| formula | symmetry | theory | result |
|---|---|---|---|
| LaNi2PN | No. 63 | r²SCAN | average La Bader charge 1.74 e; average Ni Bader charge 0.24 e; average P Bader charge -0.70 e; average N Bader charge -1.51 e |
| PdTi6S12 | No. 12 | r²SCAN | average Pd Bader charge 0.42 e; average Ti Bader charge 1.83 e; average S Bader charge -0.95 e |
| C15H5BBr2Cl4F2N2O | P-1 | r2SCAN+rVV10 | average C Bader charge 0.24 e; average H Bader charge 0.07 e; average B Bader charge 2.44 e; average O Bader charge -1.20 e; average N Bader charge -1.48 e; average Br Bader charge 0.05 e |
| FeHCl4 | P21/m | r2SCAN+U+rVV10 | average Fe Bader charge 1.59 e; average H Bader charge 0.34 e; average Cl Bader charge -0.48 e |
| Ho2Cu2In | No. 127 | r²SCAN | average Ho Bader charge 1.47 e; average Cu Bader charge -1.10 e; average In Bader charge -0.75 e |
| Cs2NaPuF6 | No. 225 | r2SCAN+U | average Cs Bader charge 0.91 e; average Na Bader charge 0.91 e; average Pu Bader charge 2.25 e; average F Bader charge -0.83 e |
| CaZnOSe | No. 36 | r²SCAN | average Ca Bader charge 1.55 e; average Zn Bader charge 1.05 e; average O Bader charge -1.37 e; average Se Bader charge -1.24 e |
| Mg(VO)4(PO4)4 | P1 | r2SCAN+U | average Mg Bader charge 1.79 e; average V Bader charge 2.33 e; average P Bader charge 3.89 e; average O Bader charge -1.33 e |
| HfZr2Sb2 | No. 127 | r²SCAN | average Hf Bader charge 0.83 e; average Zr Bader charge 1.18 e; average Sb Bader charge -1.59 e |
| CaPt5As2 | No. 71 | r²SCAN | average Ca Bader charge 1.49 e; average Pt Bader charge -0.39 e; average As Bader charge 0.24 e |
| HfNi7As2 | No. 139 | r²SCAN | average Hf Bader charge 1.61 e; average Ni Bader charge -0.15 e; average As Bader charge -0.29 e |
| Cs2AgAlAs2 | No. 72 | r2SCAN+rVV10 | average Cs Bader charge 0.68 e; average Ag Bader charge 0.06 e; average Al Bader charge 1.98 e; average As Bader charge -1.70 e |